compound; symmetry; functional; remark; result
orthorhombic Si4 Ti1 Zr1; No. 38; SevenNet-0 (machine-learned potential); -; volume of the conventional unit cell (12 atoms) 188.7 Å³
L11 PtCu; No. 166; r²SCAN; -; "unit cell volume (hexagonal axes) 81.66 Å³; number of atoms in the cell 6"
tetragonal Li2 O4 Sc1 Y1; No. 119; r²SCAN; -; volume of the unit cell (Z = 2) 183.2 Å³
rhombohedral B1 Fe1 N1 O6 Tl1; No. 146; r2SCAN+U+rVV10; -; "cell volume (hexagonal axes) 402.0 Å³; number of atoms in the cell 30; volume per atom 13.40 Å³"
orthorhombic Al1 As3 In5 Sb3; No. 38; r²SCAN; doubtful: this method may have relaxed the cell to another structure than the given one; "unit cell volume 611.9 Å³; number of atoms in the cell 24; volume per atom 25.50 Å³"
orthorhombic Au1 B2 Li1 S5; No. 20; r²SCAN; -; "unit cell volume (Z = 4) 776.9 Å³; volume per atom 21.58 Å³"
hexagonal K1 N1 O3 Si2; No. 182; r²SCAN; -; "unit cell volume 192.9 Å³; number of formula units Z 2; volume per atom 13.78 Å³"
monoclinic Mn7 O12; No. 12; r2SCAN+U; -; "cell volume V 424.1 Å³; number of formula units Z 2"
monoclinic B2 In3 N6 Sc1; No. 8; PET-OMat-S (machine-learned potential); -; "unit cell volume 290.1 Å³; number of formula units Z 2"
Cs2TaBr4I2; I4/mmm; HSE06; -; "unit cell volume 721.8 Å³; number of formula units Z 2; volume per atom 40.10 Å³"
monoclinic Co4 Ge1 Si3; No. 4; GGA-PBEsol; -; "unit cell volume 186.1 Å³; number of atoms in the cell 16; volume per atom 11.63 Å³"
B2 NiMn; Pm-3m; GGA-PBEsol; -; unit cell volume (2 atoms) 23.76 Å³
tetragonal Bi2 O2 Se1; No. 139; HSE06; -; "unit-cell volume 183.9 Å³; number of atoms in the cell 10; volume per atom 18.39 Å³"
tetragonal Ni2 Rh1 Zn3; No. 123; MACE-MPA-0 (machine-learned potential); -; "volume of the unit cell 76.22 Å³; number of formula units Z 1"
tetragonal Ge1 La1 N1 Ru2 Si1; No. 107; r²SCAN; -; "unit cell volume 200.4 Å³; number of atoms in the cell 12"
hexagonal Cd1 Te4 Zn3; No. 186; r²SCAN; -; "unit cell volume 482.5 Å³; number of atoms in the cell 16; volume per atom 30.16 Å³"